First-principles data

monoclinic Ag$_2$SiTe$_3$ [Cc] / HSE06 + spin-orbit coupling / Seebeck coefficient along the most conductive principal axis at 600 K without doping: -266 uV/K / Seebeck coefficient along the most conductive principal axis at 900 K without doping: -145 uV/K / 600 K undoped thermopower along the axis of second-highest σ: -575 uV/K / 900 K undoped thermopower along the axis of second-highest σ: -317 uV/K / zero-doping Seebeck coefficient at 600 K in the third most conductive principal direction: -431 uV/K / zero-doping Seebeck coefficient at 900 K in the third most conductive principal direction: -180 uV/K